{"formula": "Cd2SeSO8", "sg": "No. 6", "xc": "MACE-MPA-0 (machine-learned potential)", "unit cell volume (12 atoms) [Å³]": 163.0}
{"formula": "Pt3Ni4Co", "sg": "No. 12", "xc": "r2SCAN", "unit cell volume (Z = 2) [Å³]": 204.0}
{"formula": "CsAlC2N4", "sg": "No. 140", "xc": "r2SCAN+rVV10", "volume of the conventional unit cell [Å³]": 574.1, "number of formula units Z": 4, "volume per atom [Å³]": 17.94}
{"formula": "Zr3GeO8", "sg": "No. 65", "xc": "MACE-MPA-0 (machine-learned potential)", "cell volume [Å³]": 297.7, "number of atoms in the cell": 24}
{"formula": "In4Ga2As3Sb3", "sg": "No. 156", "xc": "r2SCAN", "cell volume (Z = 1) [Å³]": 359.9}
{"formula": "Ga2AlIn9N12", "sg": "No. 157", "xc": "GFN1-xTB (tight binding)", "conventional cell volume (Z = 1) [Å³]": 386.8}
{"formula": "AlGaSc2", "sg": "No. 65", "xc": "PBE", "unit cell volume [Å³]": 153.6, "number of formula units Z": 2}
{"formula": "IrSrBaK", "sg": "No. 156", "xc": "r2SCAN", "unit-cell volume [Å³]": 192.3, "number of formula units Z": 1, "volume per atom [Å³]": 48.08}
{"formula": "GaIn3LuN5", "sg": "No. 160", "xc": "PBEsol", "cell volume V (hexagonal axes) [Å³]": 445.0, "number of formula units Z": 3, "volume per atom [Å³]": 14.83}
{"formula": "CrVO4 (chromium orthovanadate)", "sg": "No. 65", "xc": "SevenNet-0 (machine-learned potential)", "cell volume (12 atoms) [Å³]": 123.1}
{"formula": "Sr2Ba2AsSbI2", "sg": "No. 10", "xc": "r2SCAN", "unit cell volume (Z = 1) [Å³]": 333.7}
{"formula": "Sn3P4O14", "sg": "No. 14", "xc": "HSE06", "conventional cell volume [Å³]": 631.3, "number of formula units Z": 2, "volume per atom [Å³]": 15.03}
{"formula": "CdPt2CaNa", "sg": "No. 59", "xc": "r2SCAN", "cell volume V (10 atoms) [Å³]": 217.2}
{"formula": "Kr", "sg": "P63/mmc", "xc": "r2SCAN+rVV10", "cell volume [Å³]": 86.06, "number of atoms in the cell": 2}
{"formula": "NiAs-type magnesium telluride", "xc": "r2SCAN+rVV10", "cell volume (4 atoms) [Å³]": 104.0}
{"formula": "CuFeOSe", "sg": "P3m1", "xc": "PET-OMat-S (machine-learned potential)", "remark": "not the ground state", "volume of the unit cell [Å³]": 66.61, "number of atoms in the cell": 4}
{"formula": "Hg3Pb3STe5", "sg": "No. 47", "xc": "r2SCAN", "unit cell volume (12 atoms) [Å³]": 364.6, "volume per atom [Å³]": 30.38}
{"formula": "Ni8La15O32", "sg": "No. 8", "xc": "r2SCAN+U", "cell volume V (Z = 2) [Å³]": 1488}
{"formula": "Hf2PdTe2", "sg": "No. 139", "xc": "r2SCAN+rVV10", "conventional cell volume [Å³]": 231.8, "number of atoms in the cell": 10, "volume per atom [Å³]": 23.18}
{"formula": "Ni3PdCo3Fe", "sg": "No. 115", "xc": "EAM (force field)", "cell volume (Z = 1) [Å³]": 93.23}
{"formula": "AlTaO4", "sg": "Cmmm", "xc": "MACE-MPA-0 (machine-learned potential)", "unit cell volume [Å³]": 127.4, "number of formula units Z": 2}
{"formula": "IrCuBi2O8", "sg": "No. 65", "xc": "r2SCAN", "unit cell volume [Å³]": 297.6, "number of atoms in the cell": 24, "volume per atom [Å³]": 12.40}
{"formula": "CdPt4", "sg": "No. 166", "xc": "PET-OMAD-S (machine-learned potential)", "conventional cell volume (hexagonal axes, Z = 3) [Å³]": 233.9}
{"formula": "MgZn3Se3Te", "sg": "P3m1", "xc": "PBEsol", "unit cell volume [Å³]": 197.4, "number of formula units Z": 1}
{"formula": "Sn3Bi2Sb6", "sg": "No. 160", "xc": "HSE06", "volume of the conventional unit cell (hexagonal axes) [Å³]": 1013, "number of formula units Z": 3}
{"formula": "TlMgNaF4", "sg": "No. 107", "xc": "SevenNet-l3i5 (machine-learned potential)", "volume of the conventional unit cell [Å³]": 223.2, "number of atoms in the cell": 14}
{"formula": "2H-tin(IV) sulfide", "xc": "r2SCAN+rVV10", "cell volume (Z = 1) [Å³]": 69.21}
{"formula": "C4H6", "sg": "No. 12", "xc": "LDA", "unit-cell volume (Z = 2) [Å³]": 152.6}
{"formula": "Cs4HI2Br", "sg": "No. 10", "xc": "r2SCAN+rVV10", "volume of the conventional unit cell [Å³]": 385.9, "number of formula units Z": 1, "volume per atom [Å³]": 48.24}
{"formula": "MoWSe4", "sg": "No. 8", "xc": "PET-OMat-S+D3(BJ) (machine-learned potential)", "unit cell volume [Å³]": 238.1, "number of formula units Z": 2}
{"formula": "Al2Ga2B3As7", "sg": "No. 119", "xc": "LDA", "volume of the unit cell [Å³]": 507.3, "number of formula units Z": 2}
{"formula": "HfTe2 (hafnium(IV) telluride)", "sg": "No. 164", "xc": "rev-vdW-DF2", "volume of the conventional unit cell (3 atoms) [Å³]": 92.67}